Calculated properties

Within r²SCAN, strontium titanium indium silicide (SrTiInSi2) [P-1, #2] is found to have a unit cell volume (80 atoms) of 1761 Å³.

Zr26NbP27 [Fm-3m] was studied in r²SCAN, where its unit cell volume equals 3983 Å³, its number of formula units Z equals 4 and its volume per atom equals 18.44 Å³.

Within r²SCAN+D4, bytízite (Cu3SbSe3) is found to have a unit cell volume of 570.1 Å³, a number of formula units Z of 4 and a volume per atom of 20.36 Å³.

HfVWC2 [R3m] was studied in SCAN, where its unit cell volume (hexagonal axes, 15 atoms) equals 177.4 Å³ and its volume per atom equals 11.83 Å³.

PbZnSeTe [R3m, #160] was studied in vdW-DF, where its unit cell volume (hexagonal axes) equals 388.8 Å³ and its number of formula units Z equals 3.

K2As2SnS6 [P-3, #147] was studied in MACE-MPA-0 (machine-learned potential), where its unit cell volume equals 287.1 Å³ and its number of formula units Z equals 1.

Within r²SCAN, AgCuPS4 [I-4, #82] is found to have a unit cell volume (Z = 2) of 302.8 Å³.

Within r²SCAN, titanium vanadium oxide (TiV3O8) [Cm, #8] is found to have a unit cell volume (24 atoms) of 274.7 Å³.

Cu2(SO4)3 [C2/c, #15] was studied in r²SCAN, where its unit cell volume (68 atoms) equals 853.4 Å³.

Within r²SCAN, intermetallic TaIr [Pnma, #62] (remark: doubtful) is found to have a unit cell volume of 130.0 Å³, a number of formula units Z of 4 and a volume per atom of 16.25 Å³.

LaSm3N4 [Pm-3m] was studied in PBEsol, where its unit cell volume (8 atoms) equals 128.8 Å³.

Within r²SCAN+rVV10, silver chromium sulfide (Ag4Cr5S10) [C2/m, #12] is found to have a unit cell volume of 655.1 Å³, a number of formula units Z of 2 and a volume per atom of 17.24 Å³.

Within r²SCAN, intermetallic Pd8Be7 [Pm-3m, #221] is found to have a unit cell volume of 173.4 Å³, a number of formula units Z of 1 and a volume per atom of 11.56 Å³.

Co4GeSn [P-6m2, #187] was studied in PBE, where its unit cell volume equals 76.81 Å³ and its number of formula units Z equals 1.

RuGe [Pm-3m] was studied in HSE06, where its unit cell volume equals 26.86 Å³ and its number of formula units Z equals 1.

Within r²SCAN+D3(BJ), Hf3TiS2Se6 [C2, #5] is found to have a unit cell volume of 567.6 Å³ and a number of formula units Z of 2.

beryllium silver hafnium sulfide (BeAg2HfS4) [I-42m, #121] was studied in r²SCAN, where its unit cell volume equals 338.5 Å³ and its number of atoms in the cell equals 16.

Within PET-OMAD-S (machine-learned potential), Sc3SeS2 [C2/m, #12] is found to have a unit cell volume (12 atoms) of 214.8 Å³.

tetradymite (Bi2Te2S) [R-3m, #166] was studied in r²SCAN+D4, where its unit cell volume (hexagonal axes) equals 483.9 Å³, its number of atoms in the cell equals 15 and its volume per atom equals 32.26 Å³.

Within PBE, Na4Br3Cl [Pm-3m] is found to have a unit cell volume of 210.2 Å³, a number of formula units Z of 1 and a volume per atom of 26.28 Å³.

Within r²SCAN, Ca3O2(OH)2 [R-3m, #166] is found to have a unit cell volume (hexagonal axes) of 323.2 Å³, a number of formula units Z of 3 and a volume per atom of 11.97 Å³.

Within optB88-vdW, intermetallic Zr2RuPd [Fm-3m, #225] is found to have a unit cell volume of 289.8 Å³, a number of formula units Z of 4 and a volume per atom of 18.11 Å³.

Within r²SCAN, intermetallic Ba2MgPt3Ga4 [P-4m2, #115] is found to have a unit cell volume (Z = 1) of 217.9 Å³ and a volume per atom of 21.79 Å³.

Within PBEsol, Rb2Na2Pb4SbAs3 [Cm, #8] is found to have a unit cell volume of 776.5 Å³ and a number of formula units Z of 2.